DFT results

SrMg6Ag4 [P-6m2] by r2SCAN meta-GGA → plasma energy 5.31 eV, root mean square (RMS) electron velocity on the Fermi surface 7.00 ×10⁵ m/s, resistivity–mean free path product (ρλ) 13.0 ×10⁻¹⁶ Ω m², ω_p,min 4.58 eV, max. plasma freq. 6.53 eV, resistivity × MFP along the best axis 9.65 ×10⁻¹⁶ Ω m²
In3 Sc3 Se8 Ti1 [R-3m, no. 166] by HSE06 hybrid DFT → calculated band gap E_g 0.0 eV
Nd2 Pr1 Rb3 Te6 [C2/m, no. 12] by r²SCAN+rVV10 → number of electrons in occupied 5p states per Te atom 4.8, centre of gravity of the occupied Te 5p states with respect to the top of the valence band -1.48 eV
Ga1 Ge1 Mo1 O6 [P42nm, no. 102], T = 600 K by r²SCAN+U → phonon frequency below which 50% of the heat is carried 97 1/cm, phonon frequency below which 90% of the heat is carried 248 1/cm
Zn2HfTiN4 [P2/m] by N12 (remark: doubtful) → harmonic mean of the directional hole effective masses 0.595 m_0
AgHg2AlS4 [I-42m], Mg on Al's site by HSE06 hybrid DFT (remark: further charges may be stable) → (+1/-1) level relative to the valence band maximum 0.35 eV, (+1/-1) level's depth below the conduction band minimum 1.22 eV
Fe1 Mg7 O14 V6 [P-1, no. 2] by r²SCAN+U → maximum magnetic moment on an individual atom 3.43 μB, saturation magnetic polarisation J_s 0.00 T, magnetic energy difference ΔE = E_other − E_FM (lowest-energy other order) -217 meV per magnetic atom
TiFeAl [P-3m1] by r2SCAN meta-GGA → heat of formation -0.4 eV per atom
Hf1 K2 Li2 Se4 [C2/m, no. 12] by r²SCAN+D3(BJ)-ATM (remark: doubtful) → harmonic mean of the directional hole effective masses 0.590 m_0
AlF3 (01-12) with a TiSi2 (010) [Cmcm] overlayer by r²SCAN+rVV10 → d_min (film–substrate) 2.05 angstrom, dipole-induced potential shift at the interface -1.22 eV
C10H16ClNO [P21, no. 4] by r²SCAN+rVV10 → elastic constant C46 0.6 GPa
Cl7 Mn2 Rb3 [I4/mmm, no. 139] by r²SCAN+U+rVV10 → calculated smallest valence-to-conduction band separation at the same k-point 4.81 eV
amorphous La58Si24Hf18 oxide by r2SCAN meta-GGA (remark: a learned potential made the glass) → static dielectric constant ε_0 18.869
Ga7As6Sb [R3m], +2% biaxial strain in the (0001) plane by HSE06 hybrid DFT → calculated E_g (direct) 0.366 eV
Ga2 Y1 [Fd-3m, no. 227] by MS0 → DOS near E_F (about ±0.4 eV) 0.424 states/eV per atom
B1 Mn1 O5 Y1 [P21/c, no. 14] by r²SCAN+U → D_calc 4.57 g cm⁻³, energy above the convex hull of competing phases 19 meV per atom
Ge1 Sb2 Se4 [R-3m, no. 166] by HSE06 hybrid DFT → calculated smallest valence-to-conduction band separation at the same k-point 0.41 eV, calculated E_g^SOC 0.31 eV, calculated lowest direct bandgap including spin-orbit interaction 0.31 eV
RuAs2O6 [P42/mnm] by r2SCAN meta-GGA → volume 10 Å^3/atom
Ge1 Ta3 [Pnma, no. 62], spin polarization neglected by r2SCAN meta-GGA → volume 17 Å^3/atom
ScHf3C2S2 [P3m1], Hf and Sc on each other's sites, charge: 0 by r2SCAN meta-GGA → energy cost of swapping two nearby atoms -0.30 eV
Ba1 In2 Pt1 Rh1 [P4/nmm, no. 129], (100) surface plane, thickness t = 9.3 Å by optB88-vdW → calculated band gap E_g 0.0 eV
K2 Li1 O4 P1 [C2/m, no. 12] by r2SCAN meta-GGA → shear elastic modulus 26.4 GPa, Young's modulus of elasticity 67.2 GPa, Poisson's ratio (μ) 0.28, D_calc 2.73 g cm⁻³, incompressibility K 49.6 GPa, universal elastic anisotropy index 1.2
Ag4 Cu5 O10 [P-1, no. 2] by r²SCAN+DMFT at 600 K, paramagnetic → DMFT-calculated electronic heat capacity coefficient per f.u. 19.9 mJ/(mol K²), largest DMFT instantaneous on-site magnetic moment (z component) 0.85 μB
Cu1 Ir1 Sc3 [Cmcm, no. 63] by r2SCAN meta-GGA → abs. cross section per particle volume (small sphere in water, 400–700 nm) 22 μm²/μm³, abs. cross section per particle volume (small sphere in water, 700–1350 nm) 7.0 μm²/μm³
Ca3MoO6 [P21/c], electrons by HSE06 with spin–orbit coupling → (S²σ/τ)_max at T = 300 K 13 ×10¹⁰ W/(m K² s), (S²σ/τ)_max at T = 600 K 28 ×10¹⁰ W/(m K² s), (S²σ/τ)_max at T = 900 K 34 ×10¹⁰ W/(m K² s)
Rb3 Te6 Tl1 U2 [C2/m, no. 12] by r²SCAN+rVV10 → electron effective mass along the b axis 26 m_0, m_e* (18° from a*) 37 m_0
Cd1 Cs1 Se3 Y1 [Cmcm, no. 63], T = 600 K by r²SCAN+rVV10 → lattice thermal conductivity κ_L 0.70 W m-1 K-1, isotopically pure lattice thermal conductivity 0.70 W m-1 K-1, phonon thermal conductivity κ_ph in grains of size 100 nm 0.62 W m-1 K-1, lattice thermal diffusivity 0.53 mm²/s, isochoric heat capacity per unit volume 1.32 MJ/(m³ K), specific-heat-weighted anharmonic phonon linewidth in percent of frequency 4.7
Ge2 Hf3 Ni4 Si2 [Immm, no. 71] by vdW-DF-C09 (remark: doubtful: it includes the strain energy of another functional's geometry) → heat of formation -0.8 eV per atom
Co3 Si1 Y2 [P63/mmc, no. 194] by r2SCAN meta-GGA → site-projected magnetic moment of Y -0.25 μB, site-projected magnetic moment of Co 1.63 μB
Cu3SiS4 [Pmn21] by r2SCAN meta-GGA → copper 3d density of states at the Fermi energy per eV per copper atom 0.79, silicon 3p density of states at the Fermi energy per eV per silicon atom 0.062, sulfur 3p density of states at the Fermi energy per eV per sulfur atom 0.60
Br6 Ce1 La2 [C2/m, no. 12] by r²SCAN+rVV10 → net spin moment 0.4 Bohr magnetons per atom
CuSbS3 [R-3], W on Sb's site by r²SCAN+rVV10 with HSE06 band edges → number of unpaired electrons per defect of charge +1 0.00, number of unpaired electrons per defect of charge 0 1